spin-polarised G₀W₀@r2SCAN (with PBEsol+U's spin-orbit coupling added) gives spinel cobalt manganite (start: r²SCAN) an E_g (r²SCAN+G₀W₀+SOC) of 1.77 eV, a splitting between majority- and minority-spin CBMs in r²SCAN-based G0W0 with spin-orbit interaction of 0.00 eV and a spin-orbit-corrected offset of the lowest empty d level above E_C in single-shot GW starting from r2SCAN of 0.00 eV.